DFT results

| formula | space group | method | result |
|---|---|---|---|
| NaH3Se2O6 | Pc, #7 | r2SCAN | unit cell volume 601.4 Å³; number of formula units Z 4; volume per atom 12.53 Å³ |
| BeSrRb2H6 | P2_1/m, #11 | r2SCAN | unit cell volume 340.8 Å³; number of atoms in the cell 20; volume per atom 17.04 Å³ |